Simulation summary

According to r²SCAN, neutral V_Ta in Li4Ta3NbO12 (R3) (Wyckoff 3a, (x, y, z) = (0, 0, 0.89), Ta-rich chemical potentials) has a formation energy of the unrelaxed defect of 20.48 eV and a ΔM_tot of 1 μ_B.

According to r²SCAN, alpha-BaZn2As2 (Pnma) has a percentage lattice strain Δa/a at 1% volume dilatation of 0.43, a Δb/b (%) per 1% ΔV/V of 0.31 and a percent c-axis strain at 1% volumetric strain of 0.26.

At the rev-vdW-DF2 level, Ru2CuZn (P4mm) shows a formation enthalpy of 0.0 eV per atom.

At the r²SCAN level, Nb2AuGa (P4/mmm) shows an ω_p of 5.21 eV, a Fermi-surface rms average of v_F of 5.34 ×10⁵ m/s, a ρλ of 10.3 ×10⁻¹⁶ Ω m², a lowest Drude plasma frequency of 4.32 eV, a maximum plasma energy ħω_p of 5.60 eV and a best-axis ρλ of 8.80 ×10⁻¹⁶ Ω m².

At the r2SCAN+rVV10 level, Ba3Se4I2(001) surface (C2/c) (top layer half a layer of Se, then I, from the bulk band edges) shows a surface ionization potential (IP) of 5.7 eV.

At the r²SCAN level, filled skutterudite NdFe4P12 shows a formation enthalpy of -0.5 eV per atom.

According to r2SCAN+U, ZnCr3(SO4)6 (R3) has an ω_p of 0.21 eV, a Fermi-surface rms average of v_F of 0.38 ×10⁵ m/s, a ρλ of 489 ×10⁻¹⁶ Ω m², a lowest Drude plasma frequency of 0.19 eV, a maximum plasma energy ħω_p of 0.24 eV and a best-axis ρλ of 436 ×10⁻¹⁶ Ω m².

According to r²SCAN, alpha-trimagnesium dinitride has a frequency of the strongest IR mode of 484 cm^-1, an intensity of the strongest IR band of 1935 km/mol, a combined IR intensity of all vibrational modes of 3889 km/mol and a frequency of the highest polar LO mode of 677 cm^-1.

According to PBEsol+SOC, YZnSn (P6_3/mmc) has a plasma frequency along the a axis of 2.9 eV and a plasma frequency ω_p along c of 2.0 eV.

At the r²SCAN level, CsVP2S7 (C2) shows a lattice vibrational free energy at 50 K of 45 meV/atom, a lattice vibrational free energy at 100 K of 41 meV/atom, a lattice vibrational free energy at 200 K of 24 meV/atom, a lattice vibrational free energy at 298 K of -3 meV/atom, a lattice vibrational free energy at 600 K of -125 meV/atom and a lattice vibrational free energy at 1000 K of -343 meV/atom.

According to r2SCAN+SOC, hole carriers in HfZrTiPd4As4 (Pm) (remark: The undoped crystal's own electrons and holes change the coefficient by 10 μV/K or more up to 10²⁰ per cm³ at 300 K, up to 10²¹ at 600 K and up to 10²¹ at 900 K, and the second set's often at heavier doping and lower temperature too. Those values hang on the overlap, and on giving electrons and holes the same relaxation time. r2SCAN can close a real gap. HSE06 gives these bands no gap) has a thermoelectric power at 300 K and a carrier density of 1e+18 cm⁻³ of 5 uV/K, a thermoelectric power at 300 K and a carrier density of 1e+19 cm⁻³ of 6 uV/K, a thermoelectric power at 300 K and a carrier density of 1e+20 cm⁻³ of 15 uV/K and a thermoelectric power at 300 K and a carrier density of 1e+21 cm⁻³ of 35 uV/K.

At the PBEsol level, double perovskite LiLa2NbO6 ((001) biaxial strain, ε = +0.5%) (remark: without LO-TO splitting) shows a highest optical phonon frequency at Γ of 703 cm^-1.